First-principles data

CrNi₅ (space group Cmmm, orthorhombic) / PBEsol+DMFT / γ_el: 43.608 mJ/(mol K²)
SnNi3Ge2 (space group P6/mmm) / PBEsol+DMFT / γ_el: 10.188 mJ/(mol K²)
PtRhB2 (space group I-4m2), at 4.5 GPa / PBEsol+DMFT / γ_el: 5.368 mJ/(mol K²)
V₃GaC (space group Pm3̄m, cubic), on the lattice of Ti3GaC / PBEsol+DMFT / γ_el: 56.15 mJ/(mol K²)
MgYNi₂Ga₂ (space group C2/m, monoclinic) / PBEsol+DMFT / γ_el: 10.158 mJ/(mol K²)
CoNiV2Sb4 (space group P-3m1) / PBEsol+DMFT / γ_el: 24.680 mJ/(mol K²)
Zr₄Ir₂Co (space group R3̄m, rhombohedral), -2% biaxial strain in the (0001) plane / PBEsol+DMFT / γ_el: 20.888 mJ/(mol K²)
SnVS4 (space group P2/m) / PBEsol+DMFT / γ_el: 23.268 mJ/(mol K²)
RhNi₃ (space group Pmmn, orthorhombic) / PBEsol+DMFT / γ_el: 48.56 mJ/(mol K²)
ZrNi₄Zn₂Ge (space group P4/mmm, tetragonal) / PBEsol+DMFT / γ_el: 13.064 mJ/(mol K²)
HfRu3C (space group Pm-3m), -1.6% biaxial strain in the (110) plane / PBEsol+DMFT / γ_el: 4.110 mJ/(mol K²)
TaNiCo₄ (space group F4̄3m, cubic) / PBEsol+DMFT / γ_el: 64.92 mJ/(mol K²)
TaNbC₂ (space group P6̄m2, hexagonal) / PBEsol+DMFT / γ_el: 3.488 mJ/(mol K²)
CoPd₃Ni₃ (space group R3m, rhombohedral) / PBEsol+DMFT / γ_el: 114.24 mJ/(mol K²)
Ni5AgSe (space group P4/mmm) / PBEsol+DMFT / γ_el: 21.035 mJ/(mol K²)
Pt₃Pd (space group Pm3̄m, cubic), on the lattice of Pt3Ag / PBEsol+DMFT / γ_el: 18.640 mJ/(mol K²)